Simulation summary

NiPd5 [P-6m2, No. 187] by DFT-r2SCAN → crystallographic density D_x 11.32 g/cm³, energy relative to competing phases 43 meV atom⁻¹, atomisation energy per atom 4.16 eV atom⁻¹, DOS at E_F 1.06 per eV per atom